First-principles data

When Cs$_{2}$RhOCl$_{5}$ (Cmcm, no. 63) is calculated with r2SCAN+rVV10, the largest spin moment within a sphere is 0.88 μB.
When interstitial In in wolframite-type InVO4 (P2/c) (in the growth that favours it most) is calculated with r2SCAN with HSE06 band edges (remark: further charges may be stable), the formation energy with Fermi level at valence band top (charge +3) is -3.74 eV.
We ran r2SCAN+rVV10 on BaSrTi$_{2}$O$_{6}$(110) [perovskite (100)] with an Au$_{2}$O$_{3}$(110) overlayer and found that its work of separation is 1.32 J/m², its shortest distance across is 2.00 Å and its interface dipole is 5.04 eV.
When Ca2ZrF8 (I-42m) is calculated with r2SCAN, the bulk modulus is 91 GPa.
When InCrF4 (C2/c) is calculated with r2SCAN+U, the distance to the next valence band of its spin is 1.95 eV.
When Cd on c-BN(001) is calculated with r2SCAN, the interface energy is 5.06 J/m².
We ran LDA on Mg$_{6}$Cu$_{2}$Pd (P-3m1, no. 164) and found that its density of states within about 0.2 eV of the Fermi level is 0.310 states/eV per atom.
We ran HSE06 on YAm$_{3}$Ti$_{4}$O$_{12}$ (P1, no. 1) and found that its calculated band gap is 0.21 eV.
When CoGaCrO$_{4}$ (P4$_{1}$22, no. 91) is calculated with r2SCAN+U, the shear modulus is 80.8 GPa, the Young's modulus is 213 GPa, the Poisson ratio is 0.32, the density is 5.56 g/cm³, the hydrostatic bulk modulus is 194 GPa and the universal anisotropy index is 0.56.
We ran r2SCAN on HfTa$_{2}$Nb (Immm, no. 71) and found that its formation energy is 0.07 eV/atom.
When the (100) surface plane of SrLaSi$_{4}$ (I-4m2, no. 119) (6.6 Å thick) is calculated with PBEsol, the work function is 3.47 eV.
We ran r2SCAN+rVV10 on Sr$_{3}$BiN(110) with an Au(111) overlayer and found that its shortest distance across is 2.94 Å.
We ran r2SCAN on a defect pair of Si at the Hf position and Sr at the Hf position in HfO$_{2}$ (Pca2$_{1}$, no. 29) and found that its metastable transition level above valence band (-1/-2) is 0.70 eV and its metastable transition level above valence band (-2/-3) is 4.88 eV.
When LiRuF$_{6}$ (R-3, no. 148) is calculated with PBEsol, the lowest optical phonon at the zone centre (negative if imaginary) is 66.96 cm⁻¹.
We ran r2SCAN on Y3Ir4Ge13 (Pm-3n) and found that its nearest neighbours (Ir–Ge) is 2.49 Å, its nearest neighbours (Ge–Ge) is 2.59 Å and its nearest neighbours (Y–Ge) is 3.13 Å.
We ran r2SCAN+rVV10 on non-crystalline 65.4SiO$_{2}$·15.1B$_{2}$O$_{3}$·10.7P$_{2}$O$_{5}$·8.8ZnO (remark: a learned potential made the glass) and found that its harmonic heat capacity (100 K) is 0.277 J/(g K), its harmonic heat capacity (150 K) is 0.418 J/(g K), its harmonic heat capacity (200 K) is 0.538 J/(g K), its harmonic heat capacity (250 K) is 0.640 J/(g K), its harmonic heat capacity (300 K) is 0.728 J/(g K) and its harmonic heat capacity (400 K) is 0.865 J/(g K).
We ran phonons at Γ and the response to a field (r2SCAN) on ordered Hg$_{0.25}$Zn$_{0.75}$Se (Pmn2$_{1}$, no. 31) and found that its static permittivity, as AMSET was given it is 11.6 and its polar phonon's effective energy is 21 meV.
We ran HSE06 on Sc4O (C2/c) and found that its density of states within about 0.4 eV of the Fermi level is 1.063 states/eV per atom.
We ran PET-OMAD-S (machine-learned potential) on Ti$_{3}$Ta$_{2}$NbMo$_{3}$Al$_{3}$ (Cmm2, no. 35) and found that its formation energy is -0.28 eV/atom.
We ran r2SCAN on Ag$_{5}$ZnAl$_{2}$ (Pbam, no. 55) and found that its plasma frequency is 7.08 eV, its rms Fermi velocity is 12.1 ×10⁵ m/s, its resistivity times mean free path is 12.3 ×10⁻¹⁶ Ω m², its lowest plasma frequency is 6.39 eV, its highest plasma frequency is 7.40 eV and its resistivity times mean free path along best axis is 11.4 ×10⁻¹⁶ Ω m².
We ran r2SCAN on LiSmCu$_{2}$P$_{2}$ (P-3m1, no. 164) and found that its formation energy is -0.91 eV/atom.
We ran r2SCAN+rVV10 on the 121Sb nuclear gamma resonance (NGR) spectrum of RbK₂SbCl₆ (R3, #146) and found that its isomer shift against InSb (Sb) is -10.53 mm/s, its quadrupole coupling (Sb) is 0.69 mm/s, its field gradient Vzz (Sb) is -1.58 ×10²¹ V/m² and its field gradient's asymmetry (Sb) is 0.00.
We ran HSE03 on the (11-20) surface plane of RuNiCu$_{2}$ (R3m, no. 160) (5.1 Å thick) (remark: doubtful: it includes the strain energy of another functional's geometry) and found that its surface energy is 2.08 J/m2.
When Ge5Si4C (Imm2) (+1% biaxial strain in the (001) plane) is calculated with BEEF-vdW, the density of states within about 0.2 eV of the Fermi level is 0.072 states/eV per atom.